{"compound": "VZn2N3", "space_group": "Cmc2_1", "method": "the RPA on formation and cohesion (on PBEsol's orbitals)", "compound formation energy from RPA total energies [eV/atom]": -0.39, "RPA atomization energy per atom [eV/atom]": 3.99}